DFT results

YZr2Zn9 (R-3m) | r2SCAN | E_hull 0.0 meV atom⁻¹ | crystal binding energy relative to isolated atoms 2.76 eV per atom | DOS(E_F) 0.43 per eV per atom | unenhanced Sommerfeld coefficient γ 12.0 mJ/(mol K²) | theoretical density 7.21 g/cc
ScTiCu4Al2 (P4/mmm) | PBEsol+DMFT | Sommerfeld parameter γ 5.448 mJ/(mol K²)
MgNb4Ir5 (P4/mmm) | r2SCAN | E_hull 31 meV atom⁻¹ | crystal binding energy relative to isolated atoms 6.86 eV per atom | DOS(E_F) 0.75 per eV per atom | unenhanced Sommerfeld coefficient γ 17.8 mJ/(mol K²) | theoretical density 14.35 g/cc | formation energy with SOC -0.549 eV per atom
Ni3Sn2 with Au on 1 of 12 Ni sites and Bi on 3 of 8 Sn sites | r2SCAN (remark: it fails the test of stability) | relative formation volume ΔV_f/V_elements -16.04 % | Δ_fH -0.0818 eV/atom | energy relative to competing phases 0.0844 eV/atom
Mg5FeRh6 (Immm) | r2SCAN | E_hull 4 meV atom⁻¹ | crystal binding energy relative to isolated atoms 4.27 eV per atom | DOS(E_F) 0.46 per eV per atom | unenhanced Sommerfeld coefficient γ 13.1 mJ/(mol K²) | theoretical density 7.61 g/cc
Ni13Ga3Ge6 (P3121) | r2SCAN | E_hull 4 meV atom⁻¹ | crystal binding energy relative to isolated atoms 4.50 eV per atom | DOS(E_F) 0.42 per eV per atom | unenhanced Sommerfeld coefficient γ 21.6 mJ/(mol K²) | theoretical density 8.87 g/cc; vs observed: density = 8.74 g/cm³ (X-ray density, X-ray diffraction)
FeB-type manganese monoboride (MnB), uniaxial [010] strain of +0.75% | PBEsol+DMFT | Sommerfeld parameter γ 22.00 mJ/(mol K²); vs observed: unstrained MnB (Pnma): Sommerfeld coefficient = 5.48 mJ/(mol K²)
BaMg4Ge2 (P42/mnm) | r2SCAN | E_hull 51 meV atom⁻¹ | crystal binding energy relative to isolated atoms 2.76 eV per atom | DOS(E_F) 0.36 per eV per atom | unenhanced Sommerfeld coefficient γ 5.88 mJ/(mol K²) | theoretical density 3.72 g/cc
Rh3Ni2 (R-3m) | PBEsol+DMFT | Sommerfeld parameter γ 31.405 mJ/(mol K²)
Zr7N8 (P-1) | r2SCAN | E_hull 3 meV atom⁻¹ | crystal binding energy relative to isolated atoms 7.09 eV per atom | DOS(E_F) 0.23 per eV per atom | unenhanced Sommerfeld coefficient γ 8.1 mJ/(mol K²) | theoretical density 6.57 g/cc
Ca6Si2Bi (Immm) | r2SCAN | E_hull 78 meV atom⁻¹ | crystal binding energy relative to isolated atoms 3.28 eV per atom | DOS(E_F) 0.36 per eV per atom | unenhanced Sommerfeld coefficient γ 7.74 mJ/(mol K²) | theoretical density 3.12 g/cc | formation energy with SOC -0.586 eV per atom
Rh2Ga (Pnma) | r2SCAN | E_hull 0.0 meV atom⁻¹ | crystal binding energy relative to isolated atoms 5.06 eV per atom | DOS(E_F) 0.59 per eV per atom | unenhanced Sommerfeld coefficient γ 4.20 mJ/(mol K²) | theoretical density 11.1 g/cc